Simulation summary

compound, symmetry, case, theory, remark, result
monoclinic Bi2BaF8, "C2/m, No. 12", -, r2SCAN, -, maximum polar-mode LO frequency ω_LO 431 cm-1
α-ZrBa2F8(001), -, F termination above 2 F, r2SCAN, -, filled surface-state position with respect to the VB maximum 0.76 eV; mean in-plane tensile surface stress 1.1 N/m
SrVO3, P21/m, "(001) surface, ending in O over Sr, from the bulk band edges", HSE06, -, surface electron affinity (EA) 2.1 eV
tetragonal AuPd5Fe4, "P4/mmm, No. 123", -, r2SCAN, -, elastic constant C11 286 GPa; elastic constant C12 92.9 GPa; elastic constant C13 143 GPa; elastic constant C33 240 GPa; elastic constant C44 74.2 GPa; elastic constant C66 31.4 GPa
trigonal MnCaCs2I6, "P-3m1, No. 164", -, HSE06, -, calculated smallest valence-to-conduction band separation at the same k-point 3.82 eV; bandgap calculated with spin–orbit coupling (SOC) 3.67 eV
monoclinic WCsF6, "C2/c, No. 15", -, r2SCAN+U, -, distance to the convex hull 13 meV per atom; ρ_calc 4.72 g/cm3
tetragonal Sn2CrO6, "P42/mnm, No. 136", -2.4% uniaxial strain along [110], v2-sregTM, -, net magnetic moment μ 0.2 μB/atom
NiPd2Zn, I4/mmm, -, r2SCAN, -, CIE L* 84; redness (a*) -2; color parameter b* 4; metric chroma C*_ab 4
tetragonal copper(I) phosphate(110), "I-42m, No. 121", half a plane of Cu termination above O, r2SCAN, -, "shift of the outer Cu atoms toward the vacuum, relative to the slab midplane -0.55 Å"
trigonal Sn2AuIr, "P-3m1, No. 164", 193Ir Mössbauer effect, r2SCAN, -, δ(Ir) relative to metallic Ir -0.20 mm/s
HfZrIr4Zn2, P4/mmm, -, r2SCAN, -, ε_2 at 0.5 eV excluding the intraband (Drude) term 53; ε_2 at 0.75 eV excluding the intraband (Drude) term 46; ε_2 at 1 eV excluding the intraband (Drude) term 44; ε_2 at 1.25 eV excluding the intraband (Drude) term 41; ε_2 at 1.5 eV excluding the intraband (Drude) term 40; ε_2 at 2 eV excluding the intraband (Drude) term 22
tetragonal InEuN, "P4/nmm, No. 129", -, r2SCAN, -, mean atoms-in-molecules (AIM) basin volume for Eu 18.3 Å³; mean atoms-in-molecules (AIM) basin volume for In 23.0 Å³; mean atoms-in-molecules (AIM) basin volume for N 16.4 Å³
orthorhombic BeZnTe2, "Pmn21, No. 31", Al_Zn, r2SCAN+rVV10 with HSE06 band edges, -, ZPL position for hole capture by a center of charge -1 2.06 eV; Franck–Condon shift for hole capture at charge -1 0.59 eV; mean phonon energy E_ph for capture of a hole by the -1 charge state 20 meV; lower bound on the electron–phonon coupling strength (Huang–Rhys S) for hole capture at defect charge -1 29.5; classical barrier for nonradiative hole capture in charge state -1 0.93 eV; emission peak energy for radiative hole capture in charge state -1 1.48 eV
monoclinic RhZnCa2O6, "P21/c, No. 14", -, r2SCAN, -, m_h* (⊥ ab plane) 2.7 m0; m_h* along b 6.0 m0; effective hole mass parallel to a 6.6 m0
monoclinic Ag3TeS3(001), "P21/m, No. 11", 8.1 Å film, r2SCAN, -, average nearest-neighbor distance 2.447 Å; film thickness measured between the outermost atomic centers 6.819 Å; minimum interatomic distance 2.387 Å
Cu2GeTe3 (121) (Imm2)/GaPO4 (10-10) (P3121) junction, -, -, r2SCAN+rVV10, -, shortest interatomic distance across the interface 1.85 Å
rhombohedral ZrY2CaO6, "R3, No. 146", "Co_Zr, in the growth that favours it most", r2SCAN with HSE06 band edges, further charges may be stable, formation energy E_f of the defect with charge -3 for a Fermi level at the top of the valence band 12.75 eV
tetragonal AgZrMg, "P4/nmm, No. 129", -, r2SCAN, -, elastic constant C11 122 GPa; elastic constant C12 47.7 GPa; elastic constant C13 58.6 GPa; elastic constant C33 93.7 GPa; elastic constant C44 63.1 GPa; elastic constant C66 45.4 GPa
rhombohedral LaY3B4O12, "R32, No. 155", conduction electrons, r2SCAN+SOC, "The electrons are so heavy that they may hop rather than move in bands, which the calculation assumes", thermopower S with 1e+18 carriers/cm³ at 600 K -808 μV/K; thermopower S with 1e+19 carriers/cm³ at 600 K -609 μV/K; thermopower S with 1e+20 carriers/cm³ at 600 K -411 μV/K; thermopower S with 1e+21 carriers/cm³ at 600 K -210 μV/K
LaCuOSe, P4/nmm, -, r2SCAN, -, elastic constant C11 170 GPa; elastic constant C12 46.4 GPa; elastic constant C13 57.1 GPa; elastic constant C33 100 GPa; elastic constant C44 22.1 GPa; elastic constant C66 43.2 GPa
Zr2Pt2GaSb, I-42d, "interstitial H, in the growth that favours it most", r2SCAN with HSE06 band edges, -, defect formation energy E^f for a mid-gap Fermi level 1.34 eV
Si2SeS3, Cm, "N on Se's site, in the growth that favours it most", r2SCAN+rVV10 with HSE06 band edges, -, formation energy E_f of the defect with charge +1 for a Fermi level at the top of the valence band 3.90 eV; formation energy E_f of the defect with charge 0 for a Fermi level at the top of the valence band 3.05 eV; formation energy E_f of the defect with charge -1 for a Fermi level at the top of the valence band 4.10 eV
triclinic Mo4U2Rb6O21, "P-1, No. 2", -, r2SCAN, -, distance to the convex hull 0.0 meV per atom; atomization energy per atom 5.49 eV atom⁻¹; ρ_calc 4.76 g/cm3; formation energy E_f calculated with spin–orbit coupling (SOC) -2.536 eV atom⁻¹
tetragonal AlCs9O4, "I4/mcm, No. 140", -, r2SCAN+rVV10, -, electron occupation of the 5p subshell per cesium atom 5.9; occupied Cs 5p band center relative to the Fermi level -10.56 eV; electron occupation of the 3p subshell per aluminum atom 0.7; occupied Al 3p band center relative to the Fermi level -4.19 eV; electron occupation of the 2p subshell per oxygen atom 5.4; occupied O 2p band center relative to the Fermi level -3.01 eV